rVV10 run on Ta2TiPt2Se10 (Cm), sheet, 1-layer-thick film finished: energy of cleavage = 0.48 J m-2
rVV10 run on Sb3Se4 (R-3m), sheet, 2 layers finished: energy of cleavage = 0.42 J m-2
rVV10 run on MnS5F (P1), sheet, 1 layer finished: energy of cleavage = 0.38 J m-2
PET-OMat-S+D3(BJ) (machine-learned potential) run on PbZnSeTe (P3m1), sheet, 2-layer slab finished: energy of cleavage = 0.34 J m-2
r²SCAN+D3(BJ) run on MgTe (R-3m), sheet, 1 layer finished: energy of cleavage = 0.21 J m-2
r²SCAN+D3(BJ) run on AsSeCl (P63mc), sheet, 3-layer slab finished: energy of cleavage = 0.44 J m-2
r²SCAN+D3(BJ) run on BiIn3Sb2Te9 (Cm), sheet, 1-layer-thick film finished: energy of cleavage = 0.31 J m-2
HSE06+D3 run on WSTe (R3m), sheet, 4-layer slab finished: energy of cleavage = 0.38 J m-2
SevenNet-l3i5+D3(BJ) (machine-learned potential) run on ordered In0.75Ga0.25Se0.75S0.25 (Pm), sheet, 2-layer slab finished: energy of cleavage = 0.28 J m-2
SevenNet-l3i5+D3(BJ) (machine-learned potential) run on indium(II) telluride (InTe) (R-3m), sheet, 3-layer slab finished: energy of cleavage = 0.27 J m-2
r²SCAN+D4 run on uranyl metaborate (UB2O6) (C2/c), sheet, 2-layer slab finished: energy of cleavage = 0.36 J m-2
r²SCAN+D3(BJ) run on TaVMo2O11 (R3m), sheet, 1-layer-thick film finished: energy of cleavage = 0.56 J m-2
r²SCAN+D3(BJ) run on TaMoReSe6 (Cm), sheet, 3-layer slab finished: energy of cleavage = 0.48 J m-2
r²SCAN+D4 run on gallium(I) chloride (GaCl) (C2/m), sheet, 1-layer-thick film finished: energy of cleavage = 0.17 J m-2
r²SCAN+D3(BJ) run on ScSbSe2Te (Cm), sheet, 2-layer slab finished: energy of cleavage = 0.41 J m-2
PET-OMAD-S+D3(BJ) (machine-learned potential) run on ordered ReS0.5Te1.5 (P-1), sheet, 1-layer-thick film finished: energy of cleavage = 0.88 J m-2
optPBE-vdW run on AgGaP2Se6 (P-31c), sheet, 2-layer slab finished: energy of cleavage = 0.30 J m-2
HSE06+D3 run on SnI2O6F2 (P21), sheet, 1-layer-thick film finished: energy of cleavage = 0.34 J m-2
r²SCAN+D3(BJ)-ATM run on ordered WSe1.5Te0.5 (P2/m), sheet, 2-layer slab finished: energy of cleavage = 0.34 J m-2
r²SCAN+D3(BJ) run on α-tin(II) oxide, sheet, 1-layer-thick film finished: energy of cleavage = 0.47 J m-2
rVV10 run on SbAsTe3 (Pnma), sheet, 2-layer slab finished: energy of cleavage = 0.48 J m-2
r²SCAN+D3(BJ) run on N2SI2 (P21/c), sheet, 2-layer slab finished: energy of cleavage = 0.18 J m-2
rVV10 run on antimony monophosphide (SbP) (R3m), sheet, 5-layer slab finished: energy of cleavage = 0.77 J m-2
optB88-vdW run on tantalum(IV) selenide (TaSe2) (R-3m), sheet, 3-layer slab finished: energy of cleavage = 0.42 J m-2
rVV10 run on AgInP2Se6 (P-31c), sheet, 1-layer-thick film finished: energy of cleavage = 0.36 J m-2
PET-MAD-S 1.6+D3(BJ) (machine-learned potential) run on Al2Se3 (P3m1), sheet, 2 layers finished: energy of cleavage = 0.41 J m-2
r²SCAN+rVV10 run on ordered HfS1.75Se0.25 (Cm), sheet, 2-layer slab finished: energy of cleavage = 0.31 J m-2
rVV10 run on PdSnS4 (P2/m), sheet, 2-layer slab finished: energy of cleavage = 0.46 J m-2
LDA run on h-boron nitride (P63/mmc), sheet, 3-layer slab finished: energy of cleavage = 0.16 J m-2
r²SCAN+D3(BJ) run on ZrSnS4 (P21/m), sheet, 2-layer slab finished: energy of cleavage = 0.33 J m-2
r²SCAN+D3(BJ) run on PdSnSe4 (C2/m), sheet, 1-layer-thick film finished: energy of cleavage = 0.43 J m-2
PET-OMat-S+D3(BJ) (machine-learned potential) run on In4S3Se3 (Pm), sheet, 1 layer finished: energy of cleavage = 0.39 J m-2